Simulation summary

MgZnAl6 (Amm2) was studied in r2SCAN meta-GGA, where its imaginary part of the dielectric constant due to interband transitions at 3 eV equals 7.8 and its imaginary part of the dielectric constant due to interband transitions at 5 eV equals 1.3. VNi9Si2 (P4/mmm) was studied in r2SCAN meta-GGA, where its imaginary part of the dielectric constant due to interband transitions at 0.5 eV equals 44, its imaginary part of the dielectric constant due to interband transitions at 0.75 eV equals 64, its imaginary part of the dielectric constant due to interband transitions at 1 eV equals 59, its imaginary part of the dielectric constant due to interband transitions at 1.25 eV equals 62, its imaginary part of the dielectric constant due to interband transitions at 1.5 eV equals 54 and its imaginary part of the dielectric constant due to interband transitions at 2 eV equals 34. Within r2SCAN meta-GGA, RhZn4 (I4/m) is found to have an imaginary part of the dielectric constant due to interband transitions at 3 eV of 14 and an imaginary part of the dielectric constant due to interband transitions at 5 eV of 7.9. Pd3AuBi8 (R-3) was studied in r2SCAN+rVV10, where its imaginary part of the dielectric constant due to interband transitions at 0.5 eV equals 78, its imaginary part of the dielectric constant due to interband transitions at 0.75 eV equals 72, its imaginary part of the dielectric constant due to interband transitions at 1 eV equals 72, its imaginary part of the dielectric constant due to interband transitions at 1.25 eV equals 46, its imaginary part of the dielectric constant due to interband transitions at 1.5 eV equals 38 and its imaginary part of the dielectric constant due to interband transitions at 2 eV equals 28. Sc4C2BiAs (P-6m2) was studied in r2SCAN meta-GGA, where its imaginary part of the dielectric constant due to interband transitions at 3 eV equals 9.7 and its imaginary part of the dielectric constant due to interband transitions at 5 eV equals 8.5. Within r2SCAN meta-GGA, Mg3Ag3Ga2 (P-62m) is found to have an imaginary part of the dielectric constant due to interband transitions at 0.5 eV of 67, an imaginary part of the dielectric constant due to interband transitions at 0.75 eV of 43, an imaginary part of the dielectric constant due to interband transitions at 1 eV of 30, an imaginary part of the dielectric constant due to interband transitions at 1.25 eV of 32, an imaginary part of the dielectric constant due to interband transitions at 1.5 eV of 42 and an imaginary part of the dielectric constant due to interband transitions at 2 eV of 23. Within r2SCAN meta-GGA, NbMn4Pt (F-43m) is found to have an imaginary part of the dielectric constant due to interband transitions at 3 eV of 21 and an imaginary part of the dielectric constant due to interband transitions at 5 eV of 11. Within r2SCAN+rVV10, NbTeSe (P3m1) is found to have an imaginary part of the dielectric constant due to interband transitions at 3 eV of 7.6 and an imaginary part of the dielectric constant due to interband transitions at 5 eV of 10.